trigonal Ge3N4(10-10) grown on hexagonal WSe2(0001) / r2SCAN+rVV10 with HSE06 band edges / valence offset (film less substrate) -0.216 eV / conduction offset (film less substrate) 2.19 eV
alunite (KAl3S2O14H6) / r2SCAN meta-GGA / isochoric specific heat at 298 K 0.870 J/(g K)